Computed values

Within optPBE-vdW, a neutral Ge vacancy (V_Ge) (next to 2 Co and 2 Ru) in La₂Co₃RuGe₄ (lanthanum cobalt ruthenium germanide) in P4̄m2 (supercell size: 30 atoms) is found to have a density of states within about 0.4 eV of the Fermi level of 0.768 states/eV per atom, a spin polarisation near the Fermi level of 7.21 % and a largest spin moment on one atom of 0.524 μB.

Neutral interstitial C (Cᵢ) in trigonal barium silicide (supercell size: 27 atoms) was studied in GGA-PBEsol, where its density of states within about 0.4 eV of the Fermi level equals 0.394 states/eV per atom.

A Pt atom occupying an Ag lattice site (Pt_Ag) (next to 2 Ag and 11 Co) in Co₅NiAg₂ intermetallic in Cm (substitution level 1/6) was studied in GGA-PBEsol, where its density of states within about 0.4 eV of the Fermi level equals 1.056 states/eV per atom, its spin polarisation near the Fermi level equals -66.85 %, its net spin moment of the cell equals 27.09 μB and its largest spin moment on one atom equals 1.730 μB.

Mg₂Ni₁₀As₃P in C2 (biaxially strained by +1.5% in the (010) plane) was studied in SCAN+rVV10, where its density of states within about 0.4 eV of the Fermi level equals 0.591 states/eV per atom.